- ThNI [P4/nmm, tetragonal]: r2SCAN+SOC SOC-induced valence-band spin splitting 0.00 meV, spin-splitting parameter α of the valence band 0.00 eV Å, CB spin splitting 0.00 meV, CB spin-splitting coefficient α 0.00 eV Å
- CsAcNb2O7 [P4/mmm]: r2SCAN+SOC SOC-induced valence-band spin splitting 0.00 meV, spin-splitting parameter α of the valence band 0.00 eV Å, CB spin splitting 0.00 meV, CB spin-splitting coefficient α 0.00 eV Å
- K₃HBr₂ [P-3m1, trigonal]: r2SCAN+SOC SOC-induced valence-band spin splitting 0.00 meV, spin-splitting parameter α of the valence band 0.00 eV Å, CB spin splitting 0.00 meV, CB spin-splitting coefficient α 0.00 eV Å
- Zn₂SrK₂O₄ [C2/m, monoclinic]: r2SCAN+SOC SOC-induced valence-band spin splitting 0.00 meV, spin-splitting parameter α of the valence band 0.00 eV Å, CB spin splitting 0.00 meV, CB spin-splitting coefficient α 0.00 eV Å
- Mg₄KAsP₂ [P4/mmm, tetragonal]: r2SCAN+SOC SOC-induced valence-band spin splitting 0.00 meV, spin-splitting parameter α of the valence band 0.00 eV Å, CB spin splitting 0.00 meV, CB spin-splitting coefficient α 0.00 eV Å
- AlPO₄ [Ima2, orthorhombic]: r2SCAN+SOC SOC-induced valence-band spin splitting 0.00 meV, CB spin splitting 0.00 meV
- CaSrGe [P-62m, hexagonal]: r2SCAN+SOC SOC-induced valence-band spin splitting 0.00 meV, CB spin splitting 0.00 meV
- Nb₂PdO₆ [C2/c, monoclinic]: r2SCAN+SOC SOC-induced valence-band spin splitting 0.00 meV, spin-splitting parameter α of the valence band 0.00 eV Å, CB spin splitting 0.00 meV, CB spin-splitting coefficient α 0.00 eV Å
- La₂LiHO₃ [Immm, orthorhombic]: r2SCAN+SOC SOC-induced valence-band spin splitting 0.00 meV, spin-splitting parameter α of the valence band 0.00 eV Å, CB spin splitting 0.00 meV, CB spin-splitting coefficient α 0.00 eV Å
- Cs2NaBiCl6 [Fm-3m]: r2SCAN+SOC SOC-induced valence-band spin splitting 0.00 meV, spin-splitting parameter α of the valence band 0.00 eV Å, CB spin splitting 0.00 meV, CB spin-splitting coefficient α 0.00 eV Å
- URa₂Na₂O₂S₄ [P-1, triclinic]: r2SCAN+SOC SOC-induced valence-band spin splitting 0.00 meV, spin-splitting parameter α of the valence band 0.00 eV Å, CB spin splitting 0.00 meV, CB spin-splitting coefficient α 0.00 eV Å
- Sc₃Cu₂CsTe₆ [C2/m, monoclinic]: r2SCAN+SOC SOC-induced valence-band spin splitting 0.00 meV, spin-splitting parameter α of the valence band 0.00 eV Å, CB spin splitting 0.00 meV, CB spin-splitting coefficient α 0.00 eV Å
- SnAg₂TeO₆ [C2/m, monoclinic]: r2SCAN+SOC SOC-induced valence-band spin splitting 0.00 meV, spin-splitting parameter α of the valence band 0.00 eV Å, CB spin splitting 0.00 meV, CB spin-splitting coefficient α 0.00 eV Å
- BaMg2S3 [Immm]: r2SCAN+SOC SOC-induced valence-band spin splitting 0.00 meV, spin-splitting parameter α of the valence band 0.00 eV Å, CB spin splitting 0.00 meV, CB spin-splitting coefficient α 0.00 eV Å
- Nb₄Ca₅O₁₅ [P-3m1, trigonal]: r2SCAN+SOC SOC-induced valence-band spin splitting 0.00 meV, spin-splitting parameter α of the valence band 0.00 eV Å, conduction-band spin-orbit splitting Δ_SO 0.094 eV, CB spin splitting 0.00 meV, CB spin-splitting coefficient α 0.00 eV Å
- SrLiCs₂Cl₅ [Cmc2₁, orthorhombic]: r2SCAN+SOC SOC-induced valence-band spin splitting 0.00 meV, CB spin splitting 0.00 meV
- ZnCdMg₆O₈ [P4/mmm, tetragonal]: r2SCAN+SOC SOC-induced valence-band spin splitting 0.00 meV, spin-splitting parameter α of the valence band 0.00 eV Å, CB spin splitting 0.00 meV, CB spin-splitting coefficient α 0.00 eV Å
- NbSrTlS₄ [P2₁/m, monoclinic]: r2SCAN+SOC SOC-induced valence-band spin splitting 0.00 meV, spin-splitting parameter α of the valence band 0.00 eV Å, CB spin splitting 0.00 meV, CB spin-splitting coefficient α 0.00 eV Å
- Fr3KSe2 [P-4m2]: r2SCAN+SOC SOC-induced valence-band spin splitting 5 meV, spin-splitting parameter α of the valence band 0.10 eV Å, CB spin splitting 0.00 meV
- RbCs₃Po₂ [P-4m2, tetragonal]: r2SCAN+SOC SOC-induced valence-band spin splitting 1 meV, CB spin splitting 0.00 meV
- ZrTl₂I₄Cl₂ [C2/m, monoclinic]: r2SCAN+SOC SOC-induced valence-band spin splitting 0.00 meV, spin-splitting parameter α of the valence band 0.00 eV Å, CB spin splitting 0.00 meV, CB spin-splitting coefficient α 0.00 eV Å
- Lu₂PbSe₄ [Pnma, orthorhombic]: r2SCAN+SOC SOC-induced valence-band spin splitting 0.00 meV, spin-splitting parameter α of the valence band 0.00 eV Å, CB spin splitting 0.00 meV, CB spin-splitting coefficient α 0.00 eV Å
- InHgS [C2/m, monoclinic]: r2SCAN+SOC SOC-induced valence-band spin splitting 0.00 meV, spin-splitting parameter α of the valence band 0.00 eV Å, CB spin splitting 0.00 meV, CB spin-splitting coefficient α 0.00 eV Å
- C13H21BrN2O [P-1]: r2SCAN+SOC SOC-induced valence-band spin splitting 0.00 meV, spin-splitting parameter α of the valence band 0.00 eV Å, CB spin splitting 0.00 meV, CB spin-splitting coefficient α 0.00 eV Å